Compound  Symmetry  Method  Remark  Result
ScMoSi  Pnma  r²SCAN  -  unit cell volume (12 atoms) 202.4 Å³
Rb4W4O13  Cmcm  r²SCAN  -  unit-cell volume 1160 Å³; number of formula units Z 4
AgCu2Au  P3m1  GGA-PBEsol  -  conventional cell volume 57.51 Å³; number of atoms in the cell 4
CrWCu2Al2  P4mm  r²SCAN  -  cell volume (6 atoms) 79.22 Å³; volume per atom 13.20 Å³
Sc2B2Se  P-6m2  r²SCAN  -  cell volume (5 atoms) 68.65 Å³
LaNiSiH  P-6m2  r²SCAN  -  unit cell volume 61.28 Å³; number of formula units Z 1; volume per atom 15.32 Å³
SnWO5  Pmn2_1  SevenNet-l3i5 (machine-learned potential)  -  unit-cell volume (Z = 2) 204.8 Å³
monoclinic BaBiO3  C2/m  HSE  -  cell volume V (Z = 4) 328.6 Å³; volume per atom 16.43 Å³
Bi2SiTe4  R-3m  HSE06+D3  -  volume of the unit cell (hexagonal axes) 621.4 Å³; number of formula units Z 3
GeBi2S4  R-3m  rVV10  -  unit cell volume (hexagonal axes) 527.1 Å³; number of atoms in the cell 21
CdNiSnSe4  I-4  r²SCAN+rVV10  not the ground state  unit cell volume 362.3 Å³; number of formula units Z 2; volume per atom 25.88 Å³
CrHS2  I4_1md  GGA-PBE  -  volume of the unit cell (Z = 8) 525.4 Å³
TaNi2  Fd-3m  HSE  -  conventional cell volume 302.5 Å³; number of formula units Z 8
Ge3SiC  Cm  GGA-PBEsol  -  volume of the unit cell 345.6 Å³; number of atoms in the cell 20
Co2NiRuSi8  I4/mmm  LDA  -  conventional cell volume 311.6 Å³; number of atoms in the cell 24
KTlBr2  R-3m  HSE  -  volume of the conventional unit cell (hexagonal axes, 12 atoms) 454.7 Å³
zinc-blende SiGe  F-43m  LDA  -  unit cell volume 169.4 Å³; number of formula units Z 4
Ti2Mo2C3  R-3m  PET-OMat-S (machine-learned potential)  -  unit cell volume (hexagonal axes, Z = 3) 241.5 Å³
α-GaN  -  Stillinger-Weber (force field)  -  conventional cell volume (Z = 2) 45.93 Å³; volume per atom 11.48 Å³
MnNi4Si4Ge2  C2  MACE-MPA-0 (machine-learned potential)  -  cell volume V (Z = 2) 310.5 Å³; volume per atom 14.11 Å³
La3Fe3Ga  Cmcm  r²SCAN  -  volume of the conventional unit cell 644.0 Å³; number of formula units Z 4
Tl3MoNF5  P1  r²SCANh  -  unit cell volume (10 atoms) 190.2 Å³; volume per atom 19.02 Å³
alpha-Ti  P63/mmc  PET-OMat-S (machine-learned potential)  -  unit cell volume 34.66 Å³; number of atoms in the cell 2
RbKMg2Bi2  P4mm  mBEEF  -  cell volume 211.2 Å³; number of formula units Z 1; volume per atom 35.20 Å³
Zn3S2Se  R3m  CHGNet 0.3.0 (machine-learned potential)  -  conventional cell volume (hexagonal axes, Z = 3) 384.2 Å³
hexagonal WC  P-6m2  GGA-PBE  -  unit-cell volume (2 atoms) 21.04 Å³; volume per atom 10.52 Å³
V12AlGaN2  R-3  r²SCAN  -  unit cell volume (hexagonal axes) 606.3 Å³; number of formula units Z 3
Sn6Se5Te  P-3m1  MS2  -  unit-cell volume (12 atoms) 325.1 Å³
graphite (C)  P63/mmc  LDA  -  cell volume V (4 atoms) 34.30 Å³
MoSe3  Imma  HSE  -  unit cell volume 358.3 Å³; number of atoms in the cell 16
Ru2Co3Ni  P3m1  GGA-PBEsol  -  unit cell volume 69.52 Å³; number of formula units Z 1
TaGe  F-43m  GGA-PBEsol  -  conventional cell volume (8 atoms) 193.0 Å³